DFT results

DFT (PBEsol) run on O3SeSi2 (space group C2, no. 5) finished: transverse speed of sound in a polycrystal = 3.063 km/s, elastic Debye temperature = 384.6 K
DFT (r2SCAN) run on FePd9Ti2 (space group P4/mmm, no. 123) finished: transverse speed of sound in a polycrystal = 2.844 km/s, elastic Debye temperature = 386.8 K
DFT (r2SCAN) run on HfZr2PtS8 (space group C2/m) finished: transverse speed of sound in a polycrystal = 2.324 km/s, elastic Debye temperature = 272.2 K
PET-MAD-S 1.6 (machine-learned potential) run on CsF4Rb (space group I41/amd, no. 141) finished: transverse speed of sound in a polycrystal = 1.555 km/s, elastic Debye temperature = 188.0 K
PET-OMat-S (machine-learned potential) run on Ni6Au2SnPb11 (space group Pm) finished: transverse speed of sound in a polycrystal = 1.397 km/s, elastic Debye temperature = 164.0 K
PET-OMat-S (machine-learned potential) run on AsBiGa2Sn4 (space group P1, no. 1) finished: transverse speed of sound in a polycrystal = 1.797 km/s, elastic Debye temperature = 186.4 K
MACE-MPA-0 (machine-learned potential) run on AcLaSSe3Tl2 (space group Pm, no. 6) finished: transverse speed of sound in a polycrystal = 1.584 km/s, elastic Debye temperature = 162.5 K
MACE-MPA-0 (machine-learned potential) run on Zr3Ti3CoSeS (space group P-6) finished: transverse speed of sound in a polycrystal = 3.014 km/s, elastic Debye temperature = 392.3 K
DFT (PBEsol) run on BiClInLaS4 (space group Cm, no. 8) finished: transverse speed of sound in a polycrystal = 2.261 km/s, elastic Debye temperature = 263.4 K
hybrid DFT (HSE06) run on TiWAl10 (space group P312) finished: transverse speed of sound in a polycrystal = 4.135 km/s, elastic Debye temperature = 545.7 K
DFT (PBEsol) run on IrO6Sr2Zr (space group C2/m, no. 12) finished: transverse speed of sound in a polycrystal = 2.648 km/s, elastic Debye temperature = 379.5 K
HISS run on Al2As7Ga2In3 (space group I-4m2, no. 119) finished: transverse speed of sound in a polycrystal = 2.862 km/s, elastic Debye temperature = 325.1 K
SevenNet-l3i5 (machine-learned potential) run on Lu2S4Sc (space group Cm, no. 8) finished: transverse speed of sound in a polycrystal = 2.395 km/s, elastic Debye temperature = 282.7 K
Stillinger-Weber (force field) run on Hg2SSe2TeZn2 (space group Pm, no. 6) finished: transverse speed of sound in a polycrystal = 1.916 km/s, elastic Debye temperature = 216.1 K
DFT (PBEsol) run on Ag2Na4O3Rb2S (space group Pm, no. 6) finished: transverse speed of sound in a polycrystal = 1.891 km/s, elastic Debye temperature = 227.0 K
PET-OMat-S (machine-learned potential) run on Co2Ge8NiPd (space group C2, no. 5) finished: transverse speed of sound in a polycrystal = 2.419 km/s, elastic Debye temperature = 323.4 K
PET-OMat-S (machine-learned potential) run on Cs3KSc4Te8 (space group Imm2, no. 44) finished: transverse speed of sound in a polycrystal = 1.866 km/s, elastic Debye temperature = 187.3 K
rigid-ion Morse (force field) run on Ca3O8SrZn4 (space group Pm, no. 6) finished: transverse speed of sound in a polycrystal = 3.159 km/s, elastic Debye temperature = 449.9 K
DFT (PBEsol) run on Al2PAs (space group I-42d) finished: transverse speed of sound in a polycrystal = 3.730 km/s, elastic Debye temperature = 443.8 K
DFT (PBEsol) run on Sr2BiNbO6 (space group C2/m) finished: transverse speed of sound in a polycrystal = 2.796 km/s, elastic Debye temperature = 381.8 K
DFT (r2SCAN) run on PbSiY2 (space group Amm2, no. 38) finished: transverse speed of sound in a polycrystal = 2.571 km/s, elastic Debye temperature = 289.1 K
PET-MAD-S 1.6 (machine-learned potential) run on Au4Br9Cs4I3 (space group Amm2, no. 38) finished: transverse speed of sound in a polycrystal = 0.983 km/s, elastic Debye temperature = 99.01 K
DFT (PBEsol) run on Ca6S4Se (space group C2/m, no. 12) finished: transverse speed of sound in a polycrystal = 3.542 km/s, elastic Debye temperature = 400.5 K